1. Fe4Ni5S4 (space group I4/m): r²SCAN density 6.10 g/cc, energy relative to competing phases 123 meV/atom, energy of cohesion 4.39 eV atom⁻¹, DOS at E_F 0.43 per eV per atom
2. SnCa6SiO2 (space group P4/mmm), P4/mmm atomic arrangement with 33% mixed pairs: HSE06 density 3.206 g/cc, nearest-neighbor distance averaged over all atoms 2.571 Å
3. Al22.7Ca10.1Ge7.7O59.5 glass: r2SCAN+rVV10 (remark: a learned potential made the glass) density 3.319 g/cc, modulus of elasticity 97.223 GPa, mean cationic coordination number ⟨CN⟩ 4.838, average bond length 1.997 Å, energy of formation ΔE_f -2.943 eV atom⁻¹
4. Zr26.1Si5.2Sr3.1O65.6 glass: r2SCAN+rVV10 (remark: a learned potential made the glass) density 4.98 g/cc
5. Mn7ZnN2 (space group P4/mmm): r²SCAN density 6.54 g/cc, energy relative to competing phases -24 meV/atom, energy of cohesion 3.72 eV atom⁻¹, DOS at E_F 0.24 per eV per atom
6. Zr8Ge7WO32 (space group I-4): HSE06 density 6.38 g/cc, energy relative to competing phases 37 meV/atom
7. CsVF3 (space group P63/mmc): r2SCAN+U density 4.35 g/cc
8. Cu2SiC2O2F6 (space group P-3): r2SCAN+U+rVV10 density 2.45 g/cc, energy relative to competing phases 152 meV/atom
9. La3Ni2O7 (space group Cmcm): r²SCAN density 7.12 g/cc, energy relative to competing phases -3 meV/atom
10. Sc2SiBSe (space group P63/mmc): r²SCAN density 4.37 g/cc, energy relative to competing phases 73 meV/atom, energy of cohesion 5.44 eV atom⁻¹, DOS at E_F 0.31 per eV per atom
11. iron-vanadium-phosphorus-carbon glass (63.8 at.% Fe, 11.2 at.% V, 15 at.% P and 10 at.% C): r²SCAN (remark: a learned potential made the glass) density 6.80 g/cc
12. Y2Ge (space group Pnma): r2SCAN+rVV10 density 5.39 g/cc, energy relative to competing phases 64 meV/atom, energy of cohesion 5.04 eV atom⁻¹, DOS at E_F 0.37 per eV per atom
13. ScTh2Ca (space group P21/m): r²SCAN density 6.80 g/cc, energy relative to competing phases 75 meV/atom, energy of cohesion 4.42 eV atom⁻¹, DOS at E_F 1.12 per eV per atom
14. CuGa2O3(OH) (space group P1): r2SCAN+D4 density 4.76 g/cc, energy relative to competing phases 185 meV/atom
15. alpha-NiS (space group P63/mmc): r²SCAN density 5.35 g/cc, energy relative to competing phases -28 meV/atom, energy of cohesion 4.27 eV atom⁻¹ [measured: density = 5.5 g/cm³ (NiAs type); NiS (millerite, R3m): cohesive energy = 4.12 eV per atom]
16. EuRu2P2 (space group I4/mmm): r²SCAN density 7.95 g/cc, energy of cohesion 5.40 eV atom⁻¹, DOS at E_F 0.45 per eV per atom
17. BaTi18N18 (space group Cmmm), no spin: r²SCAN density 5.17 g/cc, energy of cohesion 6.49 eV atom⁻¹, DOS at E_F 0.433 per eV per atom
18. TaScO4 (space group I41md): r²SCAN density 6.76 g/cc, energy relative to competing phases 28 meV/atom, energy of cohesion 7.34 eV atom⁻¹
19. Co3Cm5NbO13 (space group P21): r2SCAN+U density 10.09 g/cc, energy relative to competing phases 24 meV/atom
20. Fe2TiAl (space group Fm-3m): r²SCAN density 6.39 g/cc, energy relative to competing phases 44 meV/atom, DOS at E_F 0.78 per eV per atom
21. Zn2NiTa2O8 (space group C2/c): r2SCAN+U density 7.83 g/cc, energy relative to competing phases 9 meV/atom
22. amorphous Fe59B35Ta6: r²SCAN (remark: a learned potential made the glass) density 8.037 g/cc, energy of formation ΔE_f -0.058 eV atom⁻¹
23. Nb2MoO6 (space group P2/c): r2SCAN+U density 5.84 g/cc, energy relative to competing phases 72 meV/atom
24. Hf2N (space group P42/mnm): r²SCAN density 13.37 g/cc, nearest-neighbor distance averaged over all atoms 2.226 Å, a-axis length 5.327 Å, length of lattice vector c 3.248 Å, mean distance between the hafnium site and the 3 closest atoms 2.234 Å
25. Ta3N4 (space group Pnnm): r²SCAN density 12.37 g/cc, energy relative to competing phases 77 meV/atom, energy of cohesion 7.38 eV atom⁻¹, DOS at E_F 0.41 per eV per atom
26. Al34.1Nb4.2O61.7 glass: r2SCAN+rVV10 (remark: a learned potential made the glass) density 3.474 g/cc, modulus of elasticity 153.820 GPa, mean cationic coordination number ⟨CN⟩ 4.737, average bond length 1.834 Å, energy of formation ΔE_f -3.174 eV atom⁻¹
27. Nb2MgSi (space group Cmcm): r²SCAN density 5.48 g/cc, energy relative to competing phases 337 meV/atom, energy of cohesion 4.97 eV atom⁻¹, DOS at E_F 0.36 per eV per atom
28. La2GdHfO5N (space group Cmc21): r²SCAN density 7.38 g/cc, energy relative to competing phases 66 meV/atom, energy of cohesion 7.06 eV atom⁻¹
29. LiY7Ni7TiF40 (space group P1): HSE06 density 3.89 g/cc, energy relative to competing phases 54 meV/atom
30. Ag3NiY2 (space group Pmm2): r²SCAN (remark: elastically unstable) density 7.41 g/cc
31. cobalt-iron-zirconium-silicon glass (49 at.% Co, 24 at.% Fe, 15 at.% Zr and 12 at.% Si): r²SCAN (remark: a learned potential made the glass) density 7.64 g/cc
32. arsenic-antimony-selenium glass (19 at.% As, 22 at.% Sb and 59 at.% Se): r2SCAN+rVV10 (remark: a learned potential made the glass) density 4.87 g/cc